{"formula": "Ca4SbNTe", "sg": "Cmcm, no. 63", "xc": "r2SCAN+rVV10 shifted to the HSE06 gap", "calculated absorption onset energy minus bandgap [eV]": 0.39, "E_onset (direct absorption, α = 10/μm) [eV]": 2.69, "direct absorption coefficient at 589 nm [per μm]": 2.7, "ideal solar cell efficiency for a 0.5 μm thick absorber with direct absorption only [%]": 19.3}
{"formula": "Li2AgF6", "sg": "P4_2/mnm, no. 136", "xc": "r2SCAN shifted to the HSE06 gap", "calculated absorption onset energy minus bandgap [eV]": 0.35, "E_onset (direct absorption, α = 10/μm) [eV]": 2.50, "direct absorption coefficient at 589 nm [per μm]": 0.00, "ideal solar cell efficiency for a 0.5 μm thick absorber with direct absorption only [%]": 9.3}
{"formula": "BaAgBiS3", "sg": "P2_1/m, no. 11", "xc": "r2SCAN shifted to the HSE06 gap+SOC", "calculated absorption onset energy minus bandgap [eV]": 0.44, "E_onset (direct absorption, α = 10/μm) [eV]": 2.49, "direct absorption coefficient at 589 nm [per μm]": 3.3, "ideal solar cell efficiency for a 0.5 μm thick absorber with direct absorption only [%]": 21.3}
{"formula": "sodium metaplumbate", "sg": "C2/m, no. 12", "xc": "r2SCAN shifted to the HSE06 gap", "calculated absorption onset energy minus bandgap [eV]": 0.29, "E_onset (direct absorption, α = 10/μm) [eV]": 3.38, "direct absorption coefficient at 589 nm [per μm]": 0.00, "ideal solar cell efficiency for a 0.5 μm thick absorber with direct absorption only [%]": 5.7}
{"formula": "bismuth tellurium chloride", "sg": "P3m1, no. 156", "xc": "r2SCAN shifted to the HSE06 gap+SOC", "calculated absorption onset energy minus bandgap [eV]": 0.08, "E_onset (direct absorption, α = 10/μm) [eV]": 1.64, "direct absorption coefficient at 589 nm [per μm]": 20, "ideal solar cell efficiency for a 0.5 μm thick absorber with direct absorption only [%]": 28.1}
{"formula": "PmRhH6", "sg": "R-3m, no. 166", "xc": "r2SCAN shifted to the HSE06 gap", "remark": "4f levels left out", "calculated absorption onset energy minus bandgap [eV]": 1.04, "E_onset (direct absorption, α = 10/μm) [eV]": 3.21, "direct absorption coefficient at 589 nm [per μm]": 0.00, "ideal solar cell efficiency for a 0.5 μm thick absorber with direct absorption only [%]": 1.9}
{"formula": "CaZnV2O6", "sg": "P-1", "xc": "r2SCAN+U shifted to the HSE06 gap", "calculated absorption onset energy minus bandgap [eV]": 0.06, "E_onset (direct absorption, α = 10/μm) [eV]": 2.72, "direct absorption coefficient at 589 nm [per μm]": 0.00, "ideal solar cell efficiency for a 0.5 μm thick absorber with direct absorption only [%]": 11.4}
{"formula": "Li4FeSbPo2O12", "sg": "P1, no. 1", "xc": "r2SCAN shifted to the HSE06 gap", "calculated absorption onset energy minus bandgap [eV]": 0.19, "E_onset (direct absorption, α = 10/μm) [eV]": 1.99, "direct absorption coefficient at 589 nm [per μm]": 13, "ideal solar cell efficiency for a 0.5 μm thick absorber with direct absorption only [%]": 22.0}
{"formula": "FrSm2CuS4", "sg": "Cmcm", "xc": "r2SCAN+rVV10 shifted to the HSE06 gap", "remark": "4f levels left out", "calculated absorption onset energy minus bandgap [eV]": 1.37, "E_onset (direct absorption, α = 10/μm) [eV]": 3.40, "direct absorption coefficient at 589 nm [per μm]": 0.64, "ideal solar cell efficiency for a 0.5 μm thick absorber with direct absorption only [%]": 11.5}
{"formula": "AsSe2", "sg": "C2/m, no. 12", "xc": "r2SCAN+rVV10 shifted to the HSE06 gap", "calculated absorption onset energy minus bandgap [eV]": 0.47, "E_onset (direct absorption, α = 10/μm) [eV]": 1.83, "direct absorption coefficient at 589 nm [per μm]": 15, "ideal solar cell efficiency for a 0.5 μm thick absorber with direct absorption only [%]": 19.2}
{"formula": "Na2LaPuSe4", "sg": "P2/m, no. 10", "xc": "r2SCAN+rVV10 shifted to the HSE06 gap", "calculated absorption onset energy minus bandgap [eV]": 0.22, "E_onset (direct absorption, α = 10/μm) [eV]": 3.64, "direct absorption coefficient at 589 nm [per μm]": 0.00, "ideal solar cell efficiency for a 0.5 μm thick absorber with direct absorption only [%]": 8.3}
{"formula": "Tl2InAt3", "sg": "Immm, no. 71", "xc": "r2SCAN shifted to the HSE06 gap+SOC", "calculated absorption onset energy minus bandgap [eV]": 0.04, "E_onset (direct absorption, α = 10/μm) [eV]": 1.90, "direct absorption coefficient at 589 nm [per μm]": 18, "ideal solar cell efficiency for a 0.5 μm thick absorber with direct absorption only [%]": 31.5}
{"formula": "Rb3CoRh2S6", "sg": "C2/m", "xc": "r2SCAN shifted to the HSE06 gap", "calculated absorption onset energy minus bandgap [eV]": 0.11, "E_onset (direct absorption, α = 10/μm) [eV]": 2.70, "direct absorption coefficient at 589 nm [per μm]": 0.00, "ideal solar cell efficiency for a 0.5 μm thick absorber with direct absorption only [%]": 12.9}
{"formula": "K3Ho3ZrSe8", "sg": "R-3m", "xc": "r2SCAN+rVV10 shifted to the HSE06 gap", "remark": "4f levels left out", "calculated absorption onset energy minus bandgap [eV]": 0.18, "E_onset (direct absorption, α = 10/μm) [eV]": 3.03, "direct absorption coefficient at 589 nm [per μm]": 0.00, "ideal solar cell efficiency for a 0.5 μm thick absorber with direct absorption only [%]": 14.7}
{"formula": "SrCuInTe3", "sg": "P21/m", "xc": "r2SCAN+rVV10 shifted to the HSE06 gap", "calculated absorption onset energy minus bandgap [eV]": 0.03, "E_onset (direct absorption, α = 10/μm) [eV]": 2.01, "direct absorption coefficient at 589 nm [per μm]": 15, "ideal solar cell efficiency for a 0.5 μm thick absorber with direct absorption only [%]": 19.8}
{"formula": "LiBaPuTe3", "sg": "Cmcm, no. 63", "xc": "r2SCAN+rVV10 shifted to the HSE06 gap", "calculated absorption onset energy minus bandgap [eV]": 0.62, "E_onset (direct absorption, α = 10/μm) [eV]": 2.96, "direct absorption coefficient at 589 nm [per μm]": 0.014, "ideal solar cell efficiency for a 0.5 μm thick absorber with direct absorption only [%]": 10.9}
{"formula": "LiAgCeBr6", "sg": "P-31c, no. 163", "xc": "r2SCAN+rVV10 shifted to the HSE06 gap", "calculated absorption onset energy minus bandgap [eV]": 0.17, "E_onset (direct absorption, α = 10/μm) [eV]": 2.23, "direct absorption coefficient at 589 nm [per μm]": 0.25, "ideal solar cell efficiency for a 0.5 μm thick absorber with direct absorption only [%]": 18.5}
{"formula": "Sm2SnS5", "sg": "Pbam", "xc": "r2SCAN shifted to the HSE06 gap", "remark": "4f levels left out", "calculated absorption onset energy minus bandgap [eV]": 0.32, "E_onset (direct absorption, α = 10/μm) [eV]": 2.35, "direct absorption coefficient at 589 nm [per μm]": 3.2, "ideal solar cell efficiency for a 0.5 μm thick absorber with direct absorption only [%]": 18.7}
{"formula": "Na3TbEr2Te6", "sg": "C2/m", "xc": "r2SCAN+rVV10 shifted to the HSE06 gap", "remark": "4f levels left out", "calculated absorption onset energy minus bandgap [eV]": 1.13, "E_onset (direct absorption, α = 10/μm) [eV]": 3.00, "direct absorption coefficient at 589 nm [per μm]": 0.00, "ideal solar cell efficiency for a 0.5 μm thick absorber with direct absorption only [%]": 3.2}
{"formula": "CoTiV4O12", "sg": "C2, no. 5", "xc": "r2SCAN+U shifted to the HSE06 gap", "calculated absorption onset energy minus bandgap [eV]": 0.21, "E_onset (direct absorption, α = 10/μm) [eV]": 4.16, "direct absorption coefficient at 589 nm [per μm]": 0.00, "ideal solar cell efficiency for a 0.5 μm thick absorber with direct absorption only [%]": 9.3}
{"formula": "Na2FeReO6", "sg": "R-3, no. 148", "xc": "r2SCAN+U shifted to the HSE06 gap", "calculated absorption onset energy minus bandgap [eV]": 0.11, "E_onset (direct absorption, α = 10/μm) [eV]": 3.03, "direct absorption coefficient at 589 nm [per μm]": 0.00, "ideal solar cell efficiency for a 0.5 μm thick absorber with direct absorption only [%]": 7.8}
{"formula": "V4Co5Sb5", "sg": "I-4, no. 82", "xc": "r2SCAN shifted to the HSE06 gap", "calculated absorption onset energy minus bandgap [eV]": 0.38, "E_onset (direct absorption, α = 10/μm) [eV]": 1.82, "direct absorption coefficient at 589 nm [per μm]": 50, "ideal solar cell efficiency for a 0.5 μm thick absorber with direct absorption only [%]": 20.6}
{"formula": "Sr4BiAsI2", "sg": "P2/m, no. 10", "xc": "r2SCAN shifted to the HSE06 gap+SOC", "calculated absorption onset energy minus bandgap [eV]": 0.30, "E_onset (direct absorption, α = 10/μm) [eV]": 2.35, "direct absorption coefficient at 589 nm [per μm]": 6.9, "ideal solar cell efficiency for a 0.5 μm thick absorber with direct absorption only [%]": 26.2}
{"formula": "RbLuGeS3", "sg": "P2_1/m, no. 11", "xc": "r2SCAN+rVV10 shifted to the HSE06 gap", "calculated absorption onset energy minus bandgap [eV]": 0.12, "E_onset (direct absorption, α = 10/μm) [eV]": 2.61, "direct absorption coefficient at 589 nm [per μm]": 4.4, "ideal solar cell efficiency for a 0.5 μm thick absorber with direct absorption only [%]": 22.6}